Calculated properties

Within optB86b-vdW, AgCuI2 in Pccm is found to have a density of 6.10 g/cm³ and an energy above competing phases of 24 meV/atom.

Within PBEsol+DMFT at 600 K, MnO<sub>6</sub>Sr<sub>2</sub>Ti in #225 (double counting: following, kelvin: 600) is found to have a magnetic ions' share of the states at the poorer edge of that gap of 58 %.

Within WC, L12 Ag<sub>3</sub>Mg (-1.6% biaxial strain in the (001) plane) (remark: doubtful) is found to have an energy relative to the unstrained cell of 1.419 meV/atom.

Within r²SCAN, V2ReIr in Fm-3m is found to have a volume of 13.8 Å³/atom.

Within r2SCAN+rVV10, MnCl2 in P-3m1 is found to have an exfoliation energy without the dispersion term of 1.9 meV/Å².

PbMnCl6 in R-3 was studied in r2SCAN+U (remark: the magnetic order is undecided), where its largest atomic moment equals 3.21 μB, its magnetisation equals 0.00 T and its lead of parallel spins over the best other order equals -1 meV per magnetic atom.

BrGaO in #59 was studied in r2SCAN+rVV10, where its density equals 5.23 g/cm³, its energy above competing phases equals 54 meV/atom and its cohesive energy equals 4.00 eV/atom.

Co<sub>2</sub>GaNb in #123 was studied in PBEsol, where its bulk modulus equals 216 GPa.